Simulation summary

| Formula | Symmetry | Method | Self-trapped hole level depth [eV] | Hole self-trapping energy [eV] |
|---|---|---|---|---|
| trigonal Ba2CaO3 | P-3m1 | DFT-r2SCAN | 1.33 | 0.50 |
| triclinic Ag2PbP2O7 | P-1 | DFT-r2SCAN | 2.32 | 1.00 |